Computed values

1. hexagonal Y5Ge3 [P63/mcm]: r²SCAN hull distance 0.0 meV atom⁻¹, E_coh 4.96 eV atom⁻¹, density of states at the Fermi level 0.49 per eV per atom, bare linear specific-heat coefficient γb 9.36 mJ/(mol K²), ρ 5.46 g cm⁻³; vs lab value: density = 5.4 g/cm³ (hexagonal)
2. orthorhombic MgMnB4 [Pbam]: r²SCAN hull distance 0.0 meV atom⁻¹, E_coh 5.25 eV atom⁻¹, density of states at the Fermi level 0.11 per eV per atom, bare linear specific-heat coefficient γb 1.50 mJ/(mol K²), ρ 3.90 g cm⁻³
3. orthorhombic TaNbGe [Fmmm]: PBEsol+DMFT γel 4.866 mJ/(mol K²)
4. Zr8MoSn2 [Immm]: r²SCAN hull distance 83 meV atom⁻¹, E_coh 5.48 eV atom⁻¹, density of states at the Fermi level 0.95 per eV per atom, bare linear specific-heat coefficient γb 24.5 mJ/(mol K²), ρ 7.21 g cm⁻³, spin-orbit-corrected formation energy per atom -0.242 eV atom⁻¹
5. TmSc2In3Te6 [C2/m]: r2SCAN+rVV10 (remark: 4f levels left out) hull distance 25 meV atom⁻¹, density of states at the Fermi level 0.09 per eV per atom, bare linear specific-heat coefficient γb 2.5 mJ/(mol K²), ρ 6.15 g cm⁻³, spin-orbit-corrected formation energy per atom -1.013 eV atom⁻¹
6. tin germanium oxide glass (Ge/(Sn+Ge) = 0.3): r2SCAN+rVV10 (remark: a learned potential made the glass) vibrational entropy S_vib at 300 K 2.32 k_B per atom, zero-point energy (ZPE) 72.0 meV atom⁻¹
7. tetragonal La2Ni3AgSb4 [P-4m2]: r²SCAN hull distance 44 meV atom⁻¹, E_coh 4.17 eV atom⁻¹, density of states at the Fermi level 0.35 per eV per atom, bare linear specific-heat coefficient γb 8.4 mJ/(mol K²), ρ 8.16 g cm⁻³, spin-orbit-corrected formation energy per atom -0.682 eV atom⁻¹
8. Mo–Ti–W–B glass (44 at.% Mo, 10 at.% Ti, 6 at.% W and 40 at.% B): r²SCAN (remark: a learned potential made the glass) density of states at the Fermi level 0.47 per eV per atom, noninteracting Sommerfeld coefficient 1.3 ×10⁻⁴ k_B/K per atom
9. Zr2PdSb3 [P-4m2], +3% biaxial strain in the (001) plane: PBEsol+DMFT γel 6.780 mJ/(mol K²)
10. tetragonal ordered HfNiPdIn0.5Al0.5 [P-4m2]: r²SCAN hull distance 68 meV atom⁻¹, E_coh 5.15 eV atom⁻¹, density of states at the Fermi level 0.59 per eV per atom, bare linear specific-heat coefficient γb 5.56 mJ/(mol K²), ρ 10.91 g cm⁻³, spin-orbit-corrected formation energy per atom -0.626 eV atom⁻¹
11. SrCa2PuTe4 [P2/m]: r2SCAN+rVV10 hull distance 32 meV atom⁻¹, E_coh 4.31 eV atom⁻¹, density of states at the Fermi level 0.26 per eV per atom, bare linear specific-heat coefficient γb 4.96 mJ/(mol K²), ρ 5.76 g cm⁻³, spin-orbit-corrected formation energy per atom -1.766 eV atom⁻¹
12. Y5NiGa2 [Pbam]: r²SCAN hull distance 46 meV atom⁻¹, E_coh 4.33 eV atom⁻¹, density of states at the Fermi level 0.78 per eV per atom, bare linear specific-heat coefficient γb 14.72 mJ/(mol K²), ρ 5.37 g cm⁻³
13. tetragonal Au2Zn2Sn [P4/mbm]: r²SCAN hull distance 81 meV atom⁻¹, E_coh 2.71 eV atom⁻¹, density of states at the Fermi level 0.35 per eV per atom, bare linear specific-heat coefficient γb 4.10 mJ/(mol K²), ρ 11.81 g cm⁻³, spin-orbit-corrected formation energy per atom -0.113 eV atom⁻¹
14. tetragonal Nb2MoPd [P4/mmm]: r²SCAN hull distance 85 meV atom⁻¹, E_coh 5.80 eV atom⁻¹, density of states at the Fermi level 0.89 per eV per atom, bare linear specific-heat coefficient γb 8.40 mJ/(mol K²), ρ 9.67 g cm⁻³
15. orthorhombic Y2Au3Zn [Fmmm]: r²SCAN hull distance 36 meV atom⁻¹, E_coh 4.13 eV atom⁻¹, density of states at the Fermi level 0.68 per eV per atom, bare linear specific-heat coefficient γb 9.54 mJ/(mol K²), ρ 10.96 g cm⁻³, spin-orbit-corrected formation energy per atom -0.829 eV atom⁻¹
16. Mg2NiTa2O8 [C2/c]: r2SCAN+U isochoric molar heat capacity at 50 K 29 J/(mol K), isochoric molar heat capacity at 100 K 87 J/(mol K), isochoric molar heat capacity at 200 K 186 J/(mol K), isochoric molar heat capacity at 298 K 240 J/(mol K), isochoric molar heat capacity at 600 K 298 J/(mol K), isochoric molar heat capacity at 1000 K 315 J/(mol K)
17. Si-Sr-Ca-O-N glass (cation ratio Si:Sr:Ca = 59:33:8, N/(N+O) = 0.49): r2SCAN+rVV10 (remark: a learned potential made the glass) vibrational entropy S_vib at 300 K 2.06 k_B per atom, zero-point energy (ZPE) 87.5 meV atom⁻¹
18. Pd2Sn IMC: r²SCAN relative formation volume -12.2 %, formation enthalpy -167.4 kJ/mol, energy above competing phases -7.5 kJ/mol
19. tetragonal La5In3O [I4/mcm]: r²SCAN hull distance 12 meV atom⁻¹, E_coh 4.47 eV atom⁻¹, density of states at the Fermi level 0.50 per eV per atom, bare linear specific-heat coefficient γb 10.71 mJ/(mol K²), ρ 6.31 g cm⁻³
20. tetragonal PaUSbN2 [I4mm]: r²SCAN hull distance 0.0 meV atom⁻¹, E_coh 6.41 eV atom⁻¹, density of states at the Fermi level 0.12 per eV per atom, bare linear specific-heat coefficient γb 1.45 mJ/(mol K²), ρ 10.67 g cm⁻³, spin-orbit-corrected formation energy per atom -1.646 eV atom⁻¹
21. monoclinic Si3CO8 [C2]: r²SCAN average linear thermal expansion coefficient at 300 K 11.12 10⁻⁶/K, Grüneisen constant γ at 300 K 0.624, heat capacity at 300 K under constant pressure 167.5 J/(mol K), entropy at 298.15 K 150.4 J/(mol K)
22. tetragonal Pd7GaP2Te2 [I4/mmm]: r²SCAN hull distance 48 meV atom⁻¹, E_coh 4.03 eV atom⁻¹, density of states at the Fermi level 0.27 per eV per atom, bare linear specific-heat coefficient γb 7.6 mJ/(mol K²), ρ 8.68 g cm⁻³, spin-orbit-corrected formation energy per atom -0.456 eV atom⁻¹
23. Sn2PbSiO8 [Cmmm]: PBEsol wavenumber of the lowest-lying optical phonon at the Brillouin zone centre (negative if imaginary) 84.38 1/cm, average linear thermal expansion coefficient at 300 K 4.113 10⁻⁶/K, Grüneisen constant γ at 300 K 0.866, heat capacity at 300 K under constant pressure 221.6 J/(mol K), entropy at 298.15 K 213.6 J/(mol K)
24. Nb3V2Ge3 [P63/mcm]: r²SCAN hull distance 25 meV atom⁻¹, E_coh 5.53 eV atom⁻¹, density of states at the Fermi level 0.59 per eV per atom, bare linear specific-heat coefficient γb 11.12 mJ/(mol K²), ρ 8.05 g cm⁻³